r2SCAN+rVV10 run on C₁₈H₁₆N₂O₂ (space group P1̄, no. 2) finished: volume = 9.2 Å3/atom
r2SCAN meta-GGA run on YScMg₂ (space group Fm3̄m, no. 225) finished: shortest Sc–Mg bond length = 3.21 Å, shortest Y–Mg bond length = 3.21 Å
r2SCAN+rVV10 run on ScPSe₃S (space group P1̄, no. 2) finished: mean atoms-in-molecules (AIM) charge on Sc = 1.81 e, mean atoms-in-molecules (AIM) charge on P = 0.75 e, mean atoms-in-molecules (AIM) charge on Se = -0.56 e, mean atoms-in-molecules (AIM) charge on S = -0.88 e
r2SCAN meta-GGA run on MnIrSi₂ (space group C2/m, no. 12) finished: lattice parameter along the a axis = 5.720 Å, lattice parameter b = 5.721 Å, lattice parameter c = 2.896 Å, calculated density = 10.63 g/cc, mean distance to the closest neighbouring atom = 2.486 Å, avg. distance from Ir to its 8 NNs = 2.487 Å
r2SCAN+U run on NiMn(BO₃)₂ (space group R3̄, no. 148) finished: bulk modulus B = 184 GPa
sX-LDA run on layered LiNbO₂ finished: theoretical band gap = 2.14 eV
SOGGA run on HgPbZn₈Se₆Te₄ (space group C2, no. 5) finished: volume = 26.2 Å3/atom
r2SCAN meta-GGA run on CaPdIn₂ (space group Cmcm, no. 63) finished: maximum phonon energy = 24 meV
r2SCAN meta-GGA run on SrRh₆Si₃As (space group P6̄m2, no. 187) finished: ε2^inter(3 eV) = 14, ε2^inter(5 eV) = 8.3
r2SCAN meta-GGA run on Fe₇Co (space group Im3̄m, no. 229), (211) facet, terminated by Fe₃Co over 4 Fe and, on the other side, terminated by 4 Fe over Fe₃Co finished: average surface energy = 2.66 J/m2, mean direction-averaged surface stress (tensile positive) = 2.5 N/m
PET-MAD-S 1.6 (machine-learned potential) run on CaPt₂AlSn (space group P4/nmm, no. 129) finished: lowest ω_opt(Γ) (< 0 if imaginary) = 34.30 1/cm
r2SCAN+rVV10 run on C10H15N5O4 (space group P21) finished: shortest H–O bond length = 0.98 Å, shortest H–N bond length = 1.02 Å, shortest C–H bond length = 1.08 Å, shortest C–N bond length = 1.32 Å, shortest C–O bond length = 1.41 Å